{"formula": "Ni6GeP2", "sg": "P-62m", "case": "(20-21) surface, no spin", "xc": "r2SCAN", "electron work function [eV]": 4.87}